Task: estimate the r²SCAN result for Y4MgNi2BiF (I4/mcm) (remark: the magnetic order is undecided).
Answer: total magnetic moment 1.72 μB/formula unit

Task: estimate the r²SCAN result for Tc₂SeS₃ (Imm2).
Answer: total magnetic moment 0.00 μB/formula unit

Q: What does r²SCAN give for LaPrAl2O6 (I-42m) (remark: 4f moments left out)?
A: The total magnetic moment is 0.00 μB/formula unit.

Q: What does r2SCAN+rVV10 give for RuPo₂ (Pa-3)?
A: The total magnetic moment is 0.00 μB/formula unit.

Task: estimate the vdW-DF-cx result for FeCo2Pt (P4/mmm).
Answer: total magnetic moment 6.30 μB/formula unit

Q: What does HSE give for NaCl-type GdP (remark: other calculations of this phase find no net moment)?
A: The total magnetic moment is 6.99 μB/formula unit.

Q: What does GGA-PBEsol give for Mo₄CoRh (F-43m) (remark: another spin order may be lower)?
A: The total magnetic moment is 1.13 μB/formula unit.

Task: estimate the r²SCAN result for Ti₃Co₅B₂ (P4/mbm).
Answer: total magnetic moment 0.00 μB/formula unit

Q: What does r2SCAN+rVV10 give for Cd₅Ga₂Se₈ (I-4m2)?
A: The total magnetic moment is 0.00 μB/formula unit.

Q: What does r²SCAN give for CsSb4O6I (P6/mmm)?
A: The total magnetic moment is 0.00 μB/formula unit.

Q: What does r2SCAN+rVV10 give for RbTl₃(CO₃)Cl₂ (Pm)?
A: The total magnetic moment is 0.00 μB/formula unit.

Task: estimate the r2SCAN+rVV10 result for InTaF₆ (Fm-3m).
Answer: total magnetic moment 0.00 μB/formula unit

Q: What does r2SCAN+U give for Mn₂VSbO₆ (P2₁/c)?
A: The total magnetic moment is 0.00 μB/formula unit.

Q: What does r²SCAN give for NaAc₂FeS₆ (Fm-3m) (remark: another spin order may be lower)?
A: The total magnetic moment is 2.99 μB/formula unit.

Task: estimate the r2SCAN+U result for cubic double perovskite Ba₂ZnUO₆.
Answer: total magnetic moment 0.00 μB/formula unit

Q: What does r2SCAN+rVV10 give for KAlO2 (P41212)?
A: The total magnetic moment is 0.00 μB/formula unit.

Task: estimate the r²SCAN result for CsP₃O₈ (P-1).
Answer: total magnetic moment 0.00 μB/formula unit

Task: estimate the r²SCAN result for Sc₃Au₄Al₂ (Amm2).
Answer: total magnetic moment 0.00 μB/formula unit

Task: estimate the r²SCAN result for ThMnAl (Amm2).
Answer: total magnetic moment 0.0 μB/formula unit

Q: What does DFT-LDA give for MoRuCo₄ (F-43m) (remark: another spin order may be lower)?
A: The total magnetic moment is 1.96 μB/formula unit.

Task: estimate the r²SCAN result for MgRh14Cu (P4/mmm).
Answer: total magnetic moment 0.70 μB/formula unit

Q: What does r²SCAN give for Hf₃Ta₄Pd (P4/mmm)?
A: The total magnetic moment is 0.00 μB/formula unit.

Task: estimate the r2SCAN+U result for CdNiO₂ (R-3m).
Answer: total magnetic moment 0.00 μB/formula unit

Q: What does rSCAN give for Fe₄RhGa₅ (P4/mmm) (remark: another spin order may be lower)?
A: The total magnetic moment is 7.6 μB/formula unit.

Task: estimate the r2SCAN+rVV10 result for TlInW2O8 (P-3m1).
Answer: total magnetic moment 0.00 μB/formula unit

Q: What does GGA-PBE give for HfIrSn (F-43m)?
A: The total magnetic moment is 0.00 μB/formula unit.

Q: What does r2SCAN+rVV10 give for LaAcTh4 (P3m1)?
A: The total magnetic moment is 0.00 μB/formula unit.

Task: estimate the HSE result for AuInS₂ (R-3m).
Answer: total magnetic moment 0.00 μB/formula unit

Q: What does HSE give for scheelite-type KIO₄?
A: The total magnetic moment is 0.00 μB/formula unit.

Task: estimate the r2SCAN+rVV10 result for FeI₄ (I-42m) (remark: another spin order may be lower).
Answer: total magnetic moment 4.02 μB/formula unit

Q: What does GGA-PBEsol give for Ti3Cu4 (I4/mmm)?
A: The total magnetic moment is 0.36 μB/formula unit.

Q: What does GGA-PBEsol give for Ti₃Nb₂B₆ (Cmmm)?
A: The total magnetic moment is 0.00 μB/formula unit.